DFT results

## Sr₂NiIrO₆ (C2/m, monoclinic)
r2SCAN+U results
net magnetization: 0.00 μ_B/atom